Calculated properties

Formula  Space group  System  Functional  Remark  Result
Ta2PtGa3  P6_3/mmc  -  r2SCAN  -  ε2 at 3 eV excluding the intraband (Drude) term 18; ε2 at 5 eV excluding the intraband (Drude) term 14
Ti2IrAu  P4/mmm  -  r2SCAN  -  real part of the relative permittivity at 633 nm 1.3; ε2 at 633 nm 19
NdCrOS2  C2/m  600 K  r2SCAN  -  lattice contribution to the thermal conductivity along a within one grain of size 100 nm 2.5 W m⁻¹ K⁻¹; single-grain lattice thermal conductivity κl (b axis, 100 nm grain) 4.6 W m⁻¹ K⁻¹; grain-interior phonon thermal conductivity parallel to c at 100 nm grain size 2.0 W m⁻¹ K⁻¹
BaCaMgAsP  Cmc21  electrons  HSE06 + spin-orbit coupling  -  Seebeck coefficient S at T = 300 K and doping concentration 1e+18 cm⁻³ -393 uV/K; Seebeck coefficient S at T = 300 K and doping concentration 1e+19 cm⁻³ -203 uV/K; Seebeck coefficient S at T = 300 K and doping concentration 1e+20 cm⁻³ -65 uV/K; Seebeck coefficient S at T = 300 K and doping concentration 1e+21 cm⁻³ -29 uV/K
Sr2NiTaO6  I4/m  -  r2SCAN  -  maximum magnetic moment on an individual atom 0.92 Bohr magnetons; saturation magnetization 0.10 T; magnitude of the spin polarization at the Fermi level 100 %; energy of the lowest non-ferromagnetic order relative to the ferromagnetic state 5 meV per magnetic atom
Mo2Se3S  P3m1  F on Se's site, site 1a at 0 0 0.62  r²SCAN+rVV10 with HSE06 band edges  -  (1+/0) level relative to the valence band maximum 0.76 eV; (1+/0) level's depth below the conduction band minimum 0.46 eV
MgB2C2  Cmce  Be substituting for B, 8f site at (0, 0.09, 0.22)  r²SCAN with HSE06 band edges  further charges may be stable  number of unpaired electrons in the 0 charge state 1; number of unpaired electrons in the -1 charge state 0.00
RbAgRu2O8  C2/m  -  r2SCAN  -  ΔHf -0.92 eV per atom
Ag2MgGeS4  I-4  -  r2SCAN  -  lattice vibrational free energy at 50 K 36 meV/atom; lattice vibrational free energy at 100 K 31 meV/atom; lattice vibrational free energy at 200 K 10 meV/atom; lattice vibrational free energy at 298 K -20 meV/atom; lattice vibrational free energy at 600 K -155 meV/atom; lattice vibrational free energy at 1000 K -393 meV/atom
CaLa2PdO6  P2_1/c  conduction-band electrons  r²SCAN + spin-orbit coupling  -  (S²σ/τ)_max at T = 300 K 21 ×10¹⁰ W/(m K² s); (S²σ/τ)_max at T = 600 K 34 ×10¹⁰ W/(m K² s); (S²σ/τ)_max at T = 900 K 35 ×10¹⁰ W/(m K² s)
Rb2HgF6  Fm-3m  -  MS0  -  volume 18.3 Å³/atom
La3OsCl3  P2_1/m  -  r²SCAN+rVV10  -  5d-projected electron count per La site in the occupied bands 1.9; lanthanum 5d band centre (filled states only, Fermi level at zero) -2.83 eV; 4f-projected electron count per La site in the occupied bands 0.2; lanthanum 4f band centre (filled states only, Fermi level at zero) -2.50 eV; 5d-projected electron count per Os site in the occupied bands 7.0; osmium 5d band centre (filled states only, Fermi level at zero) -2.27 eV
ordered Ba0.5Sr1.5Pb  Pmc2_1  -  r2SCAN  -  formation energy relative to the convex hull 3 meV/atom; E_coh per atom 2.91 eV per atom; theoretical density 5.52 g cm⁻³; SOC-corrected formation energy -0.751 eV per atom
perovskite BaZrS3  -  (010) slab, top layer S, then Zr, from the bulk band edges  HSE06  -  surface EA 4.93 eV
InCrTeO6  P-31c  at 600 K  r²SCAN+U  -  cubic anharmonic force as a percentage of the harmonic force at classical thermal displacements 18; percentage share of four-phonon interactions in the scattering of heat-conducting phonons 6; Wigner coherence term as a percentage of total κL 5
cubic RhSi(110)/cubic CdS(110) Schottky contact  -  -  r²SCAN+rVV10 with HSE06 band edges  this method failed a lab check: a barrier's change between two metals on one substrate  electron Schottky barrier 0.12 eV; hole Schottky barrier 1.99 eV